Q: What does PET-MAD-S 1.6 (machine-learned potential) give for Pb4Si7C [P3m1]?
A: The unit cell volume (12 atoms) is 300.6 Å³.

Q: What does HISS give for Rb4PbP2 [R-3m]?
A: The unit cell volume (hexagonal axes, 21 atoms) is 881.2 Å³.

Task: estimate the r²SCAN result for GdTh5 [Cmmm].
Answer: unit cell volume 387.1 Å³ and number of formula units Z 2

Task: estimate the HSE result for Ta10VMo [C2/m].
Answer: unit cell volume (Z = 2) 420.1 Å³

Q: What does rev-vdW-DF2 give for TaSiCSn [R3m]?
A: The unit cell volume (hexagonal axes) is 195.2 Å³, the number of formula units Z is 3 and the volume per atom is 16.27 Å³.

Q: What does r²SCAN give for AuGa [Pnma]?
A: The unit cell volume (8 atoms) is 142.0 Å³ and the volume per atom is 17.75 Å³.

Task: estimate the SCAN+rVV10 result for AgBO2 (silver metaborate) [I-42d].
Answer: unit cell volume 146.1 Å³ and number of formula units Z 4

Task: estimate the HSE result for SrNiH6 [R-3m].
Answer: unit cell volume (hexagonal axes, 24 atoms) 226.5 Å³ and volume per atom 9.439 Å³

Q: What does PET-OMAD-S (machine-learned potential) give for Pd2AuSn4 [R-3m]?
A: The unit cell volume (hexagonal axes) is 450.5 Å³ and the number of atoms in the cell is 21.

Q: What does r²SCAN give for Ba9B60O20 [C2]?
A: The unit cell volume is 1768 Å³ and the number of atoms in the cell is 178.

Q: What does r2SCAN+SOC give for Sc2ZrZnC [P4/mmm]?
A: The unit cell volume is 90.35 Å³ and the number of atoms in the cell is 5.

Q: What does r2SCAN+rVV10 give for Mg5Zn2AlSbTe7 [Pmm2]?
A: The unit cell volume (Z = 1) is 503.4 Å³.

Q: What does LDA give for ordered Hf0.75Zr0.25O2 [P-4m2]?
A: The unit cell volume (12 atoms) is 127.8 Å³.

Task: estimate the HSE result for CaAsP2 [P-1].
Answer: unit cell volume 169.5 Å³, number of atoms in the cell 8 and volume per atom 21.19 Å³

Task: estimate the r2SCANh result for KLi2AsS4 [I-42m].
Answer: unit cell volume 357.5 Å³ and number of atoms in the cell 16

Q: What does vdW-DF2 give for ordered Ta0.5Nb0.5W [Fm-3m]?
A: The unit cell volume is 288.5 Å³ and the number of atoms in the cell is 16.